When C11H18Cl2N4OZn (space group P-1) is calculated with r2SCAN+rVV10, the ΔE_hull is 139 meV/atom, the cohesive energy Ec is 4.43 eV/atom and the density is 1.69 g/cm3.
We ran r2SCAN meta-GGA on RhPt3 (space group Pmmm) and found that its electronic DOS in a window of about ±0.2 eV centered on the Fermi energy is 1.801 states/eV per atom, its average Fermi velocity is 3.200 10⁵ m/s, its direction-averaged ωp is 7.752 eV and its product of resistivity and electron mean free path, averaged over directions is 3.668 10⁻¹⁶ Ω m².
When NaGaGeO4 (space group I-4) is calculated with DFT (PBEsol), the E_f is -1.84 eV/atom.
When ordered BaTe0.8Se0.2 (space group Immm) is calculated with r2SCAN+rVV10, the maximum phonon frequency is 151 cm^-1, the maximum longitudinal phonon frequency at the Gamma point is 151 cm^-1, the average phonon frequency is 84 cm^-1, the Debye temperature from the mean phonon frequency is 162 K, the largest gap in the phonon spectrum is 0 cm^-1 and the zero-point vibrational energy is 15.7 meV/atom.
We ran r2SCAN meta-GGA on Cu2SiS3 (space group Cmc2_1) and found that its V/N is 17.4 A^3/atom.
We ran SOGGA11 on ordered Sn0.2Ge0.8Se (space group Immm) (+2% strain applied along the [001] axis) and found that its V/N is 21.9 A^3/atom.
We ran HSE06 hybrid DFT on RbK2Cu2Cl6 (space group C2/m) and found that its theoretical energy gap for one spin direction is 5.34 eV.
When Ca3WN3 (space group P6_3/m) is calculated with HSE06 hybrid DFT, the theoretical band gap is 0.00 eV.
We ran r2SCAN meta-GGA on Y3Mg2Ag (space group P4/mmm) and found that its net magnetization is 0.018 T and its DOS spin polarization at EF is -6 %.
We ran r2SCAN meta-GGA on Sr2AlIrS5 (space group P2_1/c) and found that its net magnetic moment μ is 0.00 μB per atom.
We ran HSE06 hybrid DFT on CsIrSe2 (space group P-3m1) and found that its lowest ω_opt(Γ) (< 0 if imaginary) is 53.04 cm^-1.
We ran r2SCAN meta-GGA on Y2CoRhAl (space group Imm2) and found that its second-order elastic constant C44 is 14.0 GPa, its second-order elastic constant C55 is 49.4 GPa and its second-order elastic constant C66 is 30.5 GPa.
When Tl_{Mg} in Mg2CdZn2Te5 (space group I-4m2) is calculated with r2SCAN+rVV10, against HSE06's band edges, the donor ionization energy is 1.11 eV, the acceptor level above the VBM is 1.47 eV and the trap depth of the deepest defect level, relative to the nearest band edge is 1.11 eV.
When HfSnS3 (space group Pnma) (gap: HSE06, wavelength: 589, thickness: 500) is calculated with r2SCAN+rVV10 with independent particles and HSE06's gap, the polarization anisotropy of the absorption onset is 0.66 eV, the α(589 nm) is 0.80 per μm, the maximum theoretical power conversion efficiency (PCE) of a solar absorber layer 500 nm thick is 17.1 % and the ion-clamped dielectric constant within the independent-particle approximation (IPA) is 8.22.
We ran r2SCAN+rVV10 on La3CTe (space group Pnma) and found that its average QTAIM atomic volume of La is 26.4 Å3, its average QTAIM atomic volume of C is 19.4 Å3 and its average QTAIM atomic volume of Te is 39.7 Å3.
We ran r2SCAN with HSE06's shift on Hf0.78Ba0.11Si0.11O1.89 glass (remark: a learned potential made the glass) and found that its theoretical Tauc bandgap Eg is 5.638 eV and its n at 633 nm is 1.964.